First-principles data

compound; space group; functional; result
CuGaSiSe4; I-4; r2SCAN shifted to the HSE06 gap; "n(0) 2.64; optical dielectric constant 6.98; n(589 nm) 2.87; birefringence Δn at long wavelengths 0.023; birefringence at 589 nm 0.020; photon energy at which the direct absorption coefficient reaches 1 μm⁻¹ 2.67 eV"
AgPtF4; I4/mcm; r2SCAN shifted to the HSE06 gap; "n(0) 2.34; optical dielectric constant 5.50; n(589 nm) 2.59; birefringence Δn at long wavelengths 0.280; birefringence at 589 nm 0.283; photon energy at which the direct absorption coefficient reaches 1 μm⁻¹ 1.52 eV"
CdRuF6; R-3; r2SCAN shifted to the HSE06 gap; "n(0) 1.67; optical dielectric constant 2.77; n(589 nm) 1.72; birefringence Δn at long wavelengths 0.032; birefringence at 589 nm 0.046; photon energy at which the direct absorption coefficient reaches 1 μm⁻¹ 2.40 eV"
DyPaSe4; C2/m; r2SCAN+rVV10 shifted to the HSE06 gap; "n(0) 2.59; optical dielectric constant 6.71; n(589 nm) 2.92; birefringence Δn at long wavelengths 0.365; birefringence at 589 nm 0.563; photon energy at which the direct absorption coefficient reaches 1 μm⁻¹ 2.23 eV"
ordered Mg0.5Zn0.5S; Pmn2_1; r2SCAN shifted to the HSE06 gap; "n(0) 2.12; optical dielectric constant 4.49; n(589 nm) 2.19; birefringence Δn at long wavelengths 0.020; birefringence at 589 nm 0.024; Abbe number (νd) 22"
Ca3Bi2; P-3m1; r2SCAN shifted to the HSE06 gap with spin–orbit coupling; "n(0) 3.20; optical dielectric constant 10.3; n(589 nm) 3.91; birefringence Δn at long wavelengths 0.122; birefringence at 589 nm 0.971; photon energy at which the direct absorption coefficient reaches 1 μm⁻¹ 1.16 eV"
AcAlWO6; P-31c; r2SCAN shifted to the HSE06 gap; "n(0) 2.00; optical dielectric constant 4.02; n(589 nm) 2.05; birefringence Δn at long wavelengths 0.001; birefringence at 589 nm 0.001; Abbe number (νd) 30"
Rb2Na2CdP2; R-3m; r2SCAN+rVV10 shifted to the HSE06 gap; "n(0) 2.32; optical dielectric constant 5.37; n(589 nm) 2.80; birefringence Δn at long wavelengths 0.485; birefringence at 589 nm 0.646; photon energy at which the direct absorption coefficient reaches 1 μm⁻¹ 2.04 eV"
C6H6N2O2; P2_1/c; r2SCAN+rVV10 shifted to the HSE06 gap; "n(0) 2.02; optical dielectric constant 4.08; n(589 nm) 2.31; birefringence Δn at long wavelengths 0.876; birefringence at 589 nm 1.377; photon energy at which the direct absorption coefficient reaches 1 μm⁻¹ 2.65 eV"
Ba2CaWN4; Pbca; r2SCAN shifted to the HSE06 gap; "n(0) 2.28; optical dielectric constant 5.18; n(589 nm) 2.38; birefringence Δn at long wavelengths 0.022; birefringence at 589 nm 0.028; Abbe number (νd) 16"
NaLiMnCl4; Imma; r2SCAN+U shifted to the HSE06 gap; "n(0) 1.67; optical dielectric constant 2.79; n(589 nm) 1.69; birefringence Δn at long wavelengths 0.018; birefringence at 589 nm 0.019; Abbe number (νd) 45"
ZnGeP; C2/m; r2SCAN shifted to the HSE06 gap; "n(0) 3.80; optical dielectric constant 14.5; n(589 nm) 4.21; birefringence Δn at long wavelengths 0.238; birefringence at 589 nm 1.109; photon energy at which the direct absorption coefficient reaches 1 μm⁻¹ 0.90 eV"